Simulation summary

Compound	Space group	Theory	Result
Cd$_{4}$Ni$_{2}$Dy$_{5}$	Pbam, No. 55	PBE	unit cell volume 509.5 Å³; number of formula units Z 2
InTaO$_{4}$ (indium tantalate)	P1, No. 1	r2SCAN	unit cell volume 292.9 Å³; number of formula units Z 4
WFe$_{2}$O$_{6}$	Pbcn, No. 60	r2SCAN+U+rVV10	cell volume (36 atoms) 378.0 Å³
NiCoAg$_{2}$F$_{7}$	C2/m, No. 12	PBE+U	unit cell volume (Z = 4) 587.4 Å³
tetragonal potassium azide	-	r2SCAN	cell volume V (Z = 4) 261.1 Å³
AlInSrGe$_{2}$	P3m1, No. 156	PET-MAD-S 1.6 (machine-learned potential)	conventional cell volume 125.4 Å³; number of formula units Z 1
Ga$_{6}$InAs$_{7}$	R3m, No. 160	GFN1-xTB (tight binding)	conventional cell volume (hexagonal axes) 1015 Å³; number of atoms in the cell 42
InFe$_{2}$U	Fm$\bar{3}$m, No. 225	LDA	unit cell volume 243.5 Å³; number of formula units Z 4
Sn$_{6}$H$_{16}$O$_{4}$P$_{2}$	P$\bar{1}$, No. 2	rVV10	cell volume V (28 atoms) 420.1 Å³
Ni3PdZn4As4	P-43m	LDA	volume of the unit cell 178.3 Å³; number of atoms in the cell 12
Sn$_{4}$PdNi$_{2}$	R$\bar{3}$m, No. 166	r2SCAN	volume of the unit cell (hexagonal axes) 400.5 Å³; number of formula units Z 3
Sn$_{2}$Ta$_{6}$Cs$_{3}$Sb$_{8}$	R$\bar{3}$m, No. 166	r2SCAN+rVV10	unit-cell volume (hexagonal axes, 57 atoms) 1699 Å³
hexagonal zinc selenide	-	PET-OMAD-S (machine-learned potential)	cell volume V 89.49 Å³; number of atoms in the cell 4
ordered GaP$_{0.4}$Sb$_{0.6}$	Imm2, No. 44	PET-MAD-S 1.6 (machine-learned potential)	volume of the unit cell 501.6 Å³; number of atoms in the cell 20
Fe$_{2}$Y$_{2}$BC	Imma, No. 74	r2SCAN	cell volume V 371.3 Å³; number of formula units Z 4
PtRu$_{2}$	P$\bar{3}$m1, No. 164	PBEsol	volume of the unit cell (Z = 2) 83.48 Å³; volume per atom 13.91 Å³
hcp cadmium	-	r2SCAN	cell volume V (2 atoms) 43.90 Å³
SnPbSr$_{2}$O$_{6}$	C2/m, No. 12	PBE	unit cell volume 292.7 Å³; number of formula units Z 2; volume per atom 14.64 Å³
CClSb	I4mm, No. 107	rVV10	cell volume V (6 atoms) 206.0 Å³; volume per atom 34.34 Å³
Ca2Al2S2Se3	P-3m1	HSE06+D3	volume of the conventional unit cell 223.3 Å³; number of formula units Z 1
CoCuPd8	Cmmm	SevenNet-0 (machine-learned potential)	conventional cell volume 294.0 Å³; number of formula units Z 2
CrTe$_{2}$ (chromium ditelluride)	P6$_{3}$/mmc, No. 194	r2SCAN+rVV10	unit cell volume (6 atoms) 154.7 Å³
Ba2Ta2Se2OF2	I4/mmm	r2SCAN	cell volume (18 atoms) 351.4 Å³
CuGe$_{4}$	P3$_{1}$21, No. 152	PBEsol	cell volume V 261.7 Å³; number of atoms in the cell 15
CO$_{2}$ (carbon dioxide)	Pbcn, No. 60	SevenNet-0+D3(BJ) (machine-learned potential)	volume of the unit cell (12 atoms) 177.0 Å³
Zr$_{2}$HfN$_{3}$	P2$_{1}$/m, No. 11	PBE	volume of the conventional unit cell (12 atoms) 143.8 Å³; volume per atom 11.98 Å³
GeTiO$_{4}$	P6$_{3}$mc, No. 186	PBEsol	cell volume V (Z = 2) 271.5 Å³
TiHf$_{2}$Se$_{3}$Te$_{3}$	Cm, No. 8	PBE+D3(BJ)	conventional cell volume 456.2 Å³; number of atoms in the cell 18
cubic perovskite thallium manganese chloride	Pm$\bar{3}$m, No. 221	PBE0	volume of the unit cell 128.7 Å³; number of atoms in the cell 5
Tl$_{2}$CO$_{3}$ (thallium carbonate)	R32, No. 155	r2SCAN	cell volume V (hexagonal axes, 18 atoms) 384.1 Å³; volume per atom 21.34 Å³
ordered Ba$_{0.5}$Ca$_{0.5}$ZrO$_{3}$	Imm2, No. 44	PBEsol	volume of the conventional unit cell 274.7 Å³; number of atoms in the cell 20
ZnBeTe$_{2}$	Cm, No. 8	MACE-MPA-0 (machine-learned potential)	unit cell volume (Z = 2) 210.6 Å³; volume per atom 26.33 Å³